hexagonal BaCuSi(11-20) slab (P-6m2), 10.3 Å film / DFT (LDA) / work function: 3.06 eV
TlInS2 (R-3m) / HSE06 with spin-orbit coupling where it matters, at 300 K / HSE06 density-of-states hole mass mdh: 0.94 m_e